DFT results

orthorhombic Rb$_2$SrCl$_4$ (Pbam, #55); r2SCAN+rVV10; Sr–Cl nearest-neighbor distance: 2.84 Å; Rb–Cl nearest-neighbor distance: 3.22 Å
TiPt3 on 4H-SiC(0001); r²SCAN; interfacial energy: 1.01 J/m²
Rh2In2Sn (P-3m1); GGA-PBEsol; min. optical phonon freq. at Γ (imag. as negative): 109.9 cm⁻¹; phonon resistivity ρ$_{ph}$ perpendicular to c at T = 300 K: 10.12 μΩ cm; ρ$_{ph}$(300 K) along c: 15.29 μΩ cm; λ$_e$-ph: 0.256; 300 K electron mean free path: 11.36 nm
NaTlSr2I6 (R3); r2SCAN+rVV10; atomic volume: 44.1 Å3/atom
W2Re2C (P-3m1); r²SCAN; net spin moment: 0.00 Bohr magnetons per atom
tetragonal CaSn$_2$S$_3$ (I4/mmm, #139); r²SCAN (remark: has imaginary modes; without LO-TO splitting); maximum zone-center phonon frequency (no LO-TO splitting): 222 cm⁻¹
tetragonal Tl$_6$SBr$_4$ (P4/mnc, #128); r2SCAN+rVV10 and r2SCAN; strongest IR peak position: 70 cm⁻¹; IR intensity of the most intense mode: 647 km/mol; infrared intensity sum: 2221 km/mol; highest longitudinal-optic (LO) polar mode frequency: 222 cm⁻¹
orthorhombic ordered Hf$_{0.5}$Ti$_{0.5}$Rh (Cmcm, #63); r²SCAN; electronic DOS at the Fermi energy: 0.76 per eV per atom